Calculated properties

[hybrid DFT (HSE06)] Ba3Lu2O7 (I4/mmm): computed single-spin-channel band gap = 5.70 eV
[DFT (r2SCAN)] AsBiPd2 (P2_1/c): V/N = 19.8 Å³ per atom
[r2SCAN+rVV10 with HSE06 band edges] AlInN2 (100) [wurtzite (11-20)] on CuGaS2 (101): band offset VBM(AlInN2) − VBM(CuGaS2) = -1.33 eV, band offset CBM(AlInN2) − CBM(CuGaS2) = -1.00 eV
[DFT (r2SCAN)] Cu5Ga4Sr2 (Fmmm): reflectivity (450 nm) = 53 %, reflectivity (550 nm) = 59 %, reflectivity (633 nm) = 60 %, reflectivity (650 nm) = 61 %
[r2SCAN+U] ClCsK2Mn3O14P4 (P2/c): E_hull = 0.0 meV atom⁻¹, density = 3.29 g/cm3
[DFT (r2SCAN)] Mg3Pd4Si (I4/mmm): elastic stiffness constant C11 = 184 GPa, elastic stiffness constant C12 = 70.3 GPa, elastic stiffness constant C13 = 112 GPa, elastic stiffness constant C33 = 123 GPa, elastic stiffness constant C44 = 65.0 GPa, elastic stiffness constant C66 = 19.1 GPa
[r2SCAN+rVV10] BaGe2Se5 (Fd-3m): bulk modulus B = 29 GPa
[vdW-DF2] HfHgO3 (R-3c): V/N = 14.1 Å³ per atom
[r2SCAN+rVV10] Bi2InLa6Te3 (C2/m): ω_p = 2.28 eV, RMS Fermi velocity = 4.25 ×10⁵ m/s, ρλ = 43.0 ×10⁻¹⁶ Ω m², lowest plasma frequency ω_p = 2.15 eV, ω_p,max = 2.38 eV, product of resistivity and electron mean free path along the most favourable axis = 39.8 ×10⁻¹⁶ Ω m²
[DFT (r2SCAN)] HfIr2LaTi (I-4m2): zz component of the Ti electric-field-gradient tensor in its principal axis system = 3.39 ×10²¹ V/m², asymmetry parameter η of the Ti EFG tensor = 0.00, magnitude of C_Q(Ti) = 20.2 MHz, highest ν_NQR(Ti) = 4.34 MHz
[PET-MAD-S 1.6 (machine-learned potential)] C15 TaV2: ΔE_f = -0.12 eV atom⁻¹
[r2SCAN+U+rVV10 shifted to the HSE06 gap] CaMnIn2Cl6 (R-3): threshold energy for direct absorption of 1 per micrometer = 4.42 eV, computed onset energy in excess of the band gap E_g = 0.04 eV, threshold energy for direct absorption of 10 per micrometer = 4.49 eV, α at 589 nm (direct transitions only) = 0.00 per μm, ideal solar conversion efficiency of a 0.5 micron thick PV cell without phonon-assisted absorption = 0.0 %
[r2SCAN with HSE06 band edges] Ca4N4Si (P2_1/c), nitrogen self-interstitial (N_i), at the chemical potential limit most favorable to the defect (remark: further charges may be stable): formation energy (charge -3, Fermi level at VBM) = 8.40 eV
[r2SCAN+rVV10] tetragonal barium molybdate(VI): a-axis lattice constant = 5.586 Å, cell length c = 12.656 Å [experiment: a = 5.57, c = 12.786 Å (tetragonal)]
[DFT (LDA)] HfPt6Ga (P4/mmm) (remark: doubtful: it includes the strain energy of another functional's geometry): ΔE_f = -0.78 eV atom⁻¹
[hybrid DFT (HSE06)] IrB (Cmcm), (100) surface, 4.0 Å film (remark: doubtful: it includes the strain energy of another functional's geometry): γ_surf = 2.74 J m⁻²
[DFT (r2SCAN)] O7ReY3 (C222_1): abs(m_spin) on Re (SOC) = 0.80 Bohr magnetons
[PET-MAD-S 1.6+D3(BJ) (machine-learned potential)] MgSe2Te3Zn4 (R3m): V/N = 26.5 Å³ per atom
[DFT (r2SCAN)] VSb(SeO3)4 (P21/c): n-type DOS effective mass = 5.4 m₀, CB effective density of states at room temperature = 3.1e+20 per cm³, gap to the next-higher conduction band in the same spin channel = 0.00 eV, energy separation to the opposite-spin conduction band minimum = 0.27 eV, hole effective mass m_p* = 12 m₀, hole density-of-states effective mass = 7.4 m₀
[DFT (r2SCAN)] Ag2Ga8Mg (C2/m): shortest Ga–Ga distance = 2.63 Å, nearest-neighbour bond length d(Ag–Ga) = 2.67 Å, nearest-neighbour bond length d(Mg–Ag) = 2.71 Å
[DFT (r2SCAN)] InIrMg2O6 (R3): mean atoms-in-molecules (AIM) charge on Mg = 1.76 e, mean atoms-in-molecules (AIM) charge on In = 1.95 e, mean atoms-in-molecules (AIM) charge on Ir = 2.05 e, mean atoms-in-molecules (AIM) charge on O = -1.25 e
[evGW0@PBEsol] GeS7Se3Sn4 (P3m1), lattice fixed to that of ZrSn4S7Se3: computed bandgap energy = 0.89 eV
[r2SCAN+rVV10] Fr2RbNbTe4 (I-42m): zz component of the Nb electric-field-gradient tensor in its principal axis system = 0.016 ×10²¹ V/m², asymmetry parameter η of the Nb EFG tensor = 0.00, magnitude of C_Q(Nb) = 0.127 MHz, highest ν_NQR(Nb) = 0.021 MHz, zz component of the Te electric-field-gradient tensor in its principal axis system = 3.74 ×10²¹ V/m², asymmetry parameter η of the Te EFG tensor = 0.31
[PBEsol+D3] quartz-type germanium(IV) oxide (10-11) surface, 13.8 Å thick film: surface electron affinity = 6.89 eV